## intermetallic Ti6CuGa2 (P-62m)
PET-MAD-S 1.6 (machine-learned potential) results
volume of the unit cell: 145.1 Å³
number of formula units Z: 1
volume per atom: 16.13 Å³

## InGaAlAs3 (Cm)
GFN1-xTB (tight binding) results
volume of the unit cell: 282.5 Å³
number of atoms in the cell: 12

## NaNbO3 (R3c)
MACE-MPA-0+D3(BJ) (machine-learned potential) results
volume of the unit cell (hexagonal axes, 30 atoms): 367.7 Å³
volume per atom: 12.26 Å³

## half-Heusler ScPdSb (F-43m)
PBEsol results
volume of the unit cell (12 atoms): 249.1 Å³
volume per atom: 20.75 Å³